DFT results

1. orthorhombic AlMn2 (Cmcm): DFT-r2SCAN imaginary part of the interband dielectric function at 0.5 eV 36, imaginary part of the interband dielectric function at 0.75 eV 30, imaginary part of the interband dielectric function at 1 eV 32, imaginary part of the interband dielectric function at 1.25 eV 23, imaginary part of the interband dielectric function at 1.5 eV 20, imaginary part of the interband dielectric function at 2 eV 19
2. tetragonal Al4ZnPd3Sr2 (P-4m2): DFT-r2SCAN imaginary part of the interband dielectric function at 0.5 eV 110, imaginary part of the interband dielectric function at 0.75 eV 50, imaginary part of the interband dielectric function at 1 eV 35, imaginary part of the interband dielectric function at 1.25 eV 25, imaginary part of the interband dielectric function at 1.5 eV 18, imaginary part of the interband dielectric function at 2 eV 12
3. orthorhombic AgIr2La2 (Immm): DFT-r2SCAN imaginary part of the interband dielectric function at 0.5 eV 34, imaginary part of the interband dielectric function at 0.75 eV 38, imaginary part of the interband dielectric function at 1 eV 22, imaginary part of the interband dielectric function at 1.25 eV 21, imaginary part of the interband dielectric function at 1.5 eV 25, imaginary part of the interband dielectric function at 2 eV 14
4. rhombohedral Sn2Ag2Mg2La (R-3m): DFT-r2SCAN imaginary part of the interband dielectric function at 3 eV 20, imaginary part of the interband dielectric function at 5 eV 4.9
5. trigonal Cu2LaBaAs2 (P-3m1): DFT-r2SCAN imaginary part of the interband dielectric function at 3 eV 9.1, imaginary part of the interband dielectric function at 5 eV 8.2
6. rhombohedral ordered Mg0.75Zn0.25Cu2 (R3m): DFT-r2SCAN imaginary part of the interband dielectric function at 0.5 eV 137, imaginary part of the interband dielectric function at 0.75 eV 32, imaginary part of the interband dielectric function at 1 eV 14, imaginary part of the interband dielectric function at 1.25 eV 7.4, imaginary part of the interband dielectric function at 1.5 eV 4.5, imaginary part of the interband dielectric function at 2 eV 9.7
7. tetragonal Pt2NiFe (I4/mmm): DFT-r2SCAN imaginary part of the interband dielectric function at 3 eV 16, imaginary part of the interband dielectric function at 5 eV 6.4
8. monoclinic Y6Si2Se3S (C2/m): DFT-r2SCAN imaginary part of the interband dielectric function at 3 eV 6.8, imaginary part of the interband dielectric function at 5 eV 6.6
9. Hf5GaSb3 (P63/mcm): DFT-r2SCAN imaginary part of the interband dielectric function at 3 eV 13, imaginary part of the interband dielectric function at 5 eV 12
10. tetragonal Ga3CuEu (I4mm): DFT-r2SCAN imaginary part of the interband dielectric function at 0.5 eV 114, imaginary part of the interband dielectric function at 0.75 eV 60, imaginary part of the interband dielectric function at 1 eV 29, imaginary part of the interband dielectric function at 1.25 eV 23, imaginary part of the interband dielectric function at 1.5 eV 20, imaginary part of the interband dielectric function at 2 eV 22
11. rhombohedral SnLiS2 (R-3m): DFT-r2SCAN imaginary part of the interband dielectric function at 0.5 eV 0.00, imaginary part of the interband dielectric function at 0.75 eV 0.00, imaginary part of the interband dielectric function at 1 eV 0.00, imaginary part of the interband dielectric function at 1.25 eV 0.00, imaginary part of the interband dielectric function at 1.5 eV 0.00, imaginary part of the interband dielectric function at 2 eV 0.12
12. tetragonal ZnTiSb (P4/nmm): DFT-r2SCAN imaginary part of the interband dielectric function at 0.5 eV 12, imaginary part of the interband dielectric function at 0.75 eV 14, imaginary part of the interband dielectric function at 1 eV 15, imaginary part of the interband dielectric function at 1.25 eV 15, imaginary part of the interband dielectric function at 1.5 eV 20, imaginary part of the interband dielectric function at 2 eV 19